(100)-oriented tetragonal V-Au-Ga compound VAuGa surface (P4/nmm, #129), half a layer of VAuGa termination above VAuGa by r²SCAN → V surface-atom displacement along the outward normal, referenced to the slab center -0.07 angstrom, Au surface-atom displacement along the outward normal, referenced to the slab center -0.58 angstrom, Ga surface-atom displacement along the outward normal, referenced to the slab center -0.18 angstrom
C26H20N4O18Tb2 (P-1), (1-10) surface, ending in H (out of C2H2O) over H, O (out of CO), H (out of CH), H (out of HO), O (out of HO), C (out of CH), C (out of CO), O, C2HO (out of C2H2O) and C by r2SCAN+rVV10 → H surface-atom displacement along the outward normal, referenced to the slab center -0.53 angstrom
Ba3N (P63/mcm), (10-10) surface, ending in Ba over BaN by r2SCAN+rVV10 → Ba surface-atom displacement along the outward normal, referenced to the slab center 0.00 angstrom
(100)-oriented tetragonal La-Rh-In compound La₂Rh₂In surface (P4/mbm, #127), half a layer of In termination above Rh by r²SCAN → In surface-atom displacement along the outward normal, referenced to the slab center -0.15 angstrom
(101)-oriented orthorhombic Ca-Ir-In compound Ca₂Ir₂In surface (Immm, #71), half a layer of In termination above Ca by r²SCAN → In surface-atom displacement along the outward normal, referenced to the slab center -0.24 angstrom
(111)-oriented vacancy-ordered double perovskite Cs₂TeCl₆ surface, CsCl₃ termination above Te by r2SCAN+rVV10 → Cl surface-atom displacement along the outward normal, referenced to the slab center 0.01 angstrom, Cs surface-atom displacement along the outward normal, referenced to the slab center -0.12 angstrom
(101)-oriented bilayer nickelate La₃Ni₂O₆ surface, NiO termination above O by r²SCAN → O surface-atom displacement along the outward normal, referenced to the slab center -0.15 angstrom, Ni surface-atom displacement along the outward normal, referenced to the slab center -0.14 angstrom
tetragonal silver zirconium fluoride (Ag₂ZrF₆) (P4₂/mnm, #136), (001) facet, Ag termination above 2 F by r²SCAN → Ag surface-atom displacement along the outward normal, referenced to the slab center -0.13 angstrom
hexagonal lithium strontium phosphide (LiSrP) (P6₃/mmc, #194), (0001) facet, half a layer of LiP termination above Sr by r²SCAN → Li surface-atom displacement along the outward normal, referenced to the slab center 0.73 angstrom, P surface-atom displacement along the outward normal, referenced to the slab center -0.32 angstrom
orthorhombic zirconium silicide (ZrSi₂) (Cmcm, #63), (001) facet, half a layer of ZrSi₂ termination above ZrSi₂ by r²SCAN → Zr surface-atom displacement along the outward normal, referenced to the slab center -0.10 angstrom
K3Ho(PO4)2 (P21/m), (10-1) surface, ending in 3 O over K by r²SCAN → O surface-atom displacement along the outward normal, referenced to the slab center -0.05 angstrom
NiHfF6 (Fm-3m), (100) surface, ending in half a plane of F over NiHfF4 by r2SCAN+U → F surface-atom displacement along the outward normal, referenced to the slab center 0.01 angstrom
rhombohedral nickel tin oxide (NiSnO₃) (R3c, #161), (112̄0) facet, O termination above 2 O by r2SCAN+U → O surface-atom displacement along the outward normal, referenced to the slab center -0.04 angstrom
tetragonal barium iridium phosphide (BaIr₂P₂) (I4/mmm, #139), (101) facet, P termination above Ir by r²SCAN → P surface-atom displacement along the outward normal, referenced to the slab center 0.12 angstrom
(001)-oriented monoclinic C₁₄H₁₄MnN₂O₅S₂ surface (C2/c, #15), H (out of CHS) termination above half a layer of H, CS (out of CHS), H, C, 2 C, O, CH, C, HO, C, N, H, H, MnO, H, H, N, C, HO, C, CH, O, 2 C, C, H and CHS by r2SCAN+rVV10 → H surface-atom displacement along the outward normal, referenced to the slab center 0.01 angstrom
tetragonal neodymium rhodium germanide (NdRh₂Ge₂) (I4/mmm, #139), (103) facet, Rh termination above Ge by r²SCAN → Rh surface-atom displacement along the outward normal, referenced to the slab center -0.37 angstrom
orthorhombic cesium cobalt oxide (Cs₂CoO₃) (Cmce, #64), (001) facet, CsO termination above CsO and Co by r2SCAN+U → O surface-atom displacement along the outward normal, referenced to the slab center -0.06 angstrom, Cs surface-atom displacement along the outward normal, referenced to the slab center -0.07 angstrom
(111)-oriented cubic Mg₆Si₂N surface (Fm3̄m, #225), Mg₃Si termination above N by r²SCAN → Mg surface-atom displacement along the outward normal, referenced to the slab center -0.07 angstrom, Si surface-atom displacement along the outward normal, referenced to the slab center 0.06 angstrom
(110)-oriented fcc In surface, In termination above In by r²SCAN → In surface-atom displacement along the outward normal, referenced to the slab center -0.19 angstrom
(101̄1)-oriented hexagonal Fe₂(SeO₃)₃ surface (P6₃/m, #176), O termination above Se by r2SCAN+U → O surface-atom displacement along the outward normal, referenced to the slab center 0.04 angstrom
monoclinic aluminum telluride (Al₂Te₅) (C2/m, #12), (101̄) facet, half a layer of Te termination above Te and Te by r2SCAN+rVV10 → Te surface-atom displacement along the outward normal, referenced to the slab center -0.53 angstrom
(101̄0)-oriented hexagonal ScAlCO surface (P6₃mc, #186), half a layer of Al₂O₂ termination above ScC by r²SCAN → Al surface-atom displacement along the outward normal, referenced to the slab center -0.35 angstrom, O surface-atom displacement along the outward normal, referenced to the slab center -0.09 angstrom
tetragonal silver zinc aluminum selenide (AgZn₂AlSe₄) (I4̄2m, #121), (001) facet, half a layer of Zn termination above 2 Se by r²SCAN → Zn surface-atom displacement along the outward normal, referenced to the slab center -1.32 angstrom
ReAl6 (Cmcm), (110) surface, ending in Al over 2 Al by r²SCAN → Al surface-atom displacement along the outward normal, referenced to the slab center -0.09 angstrom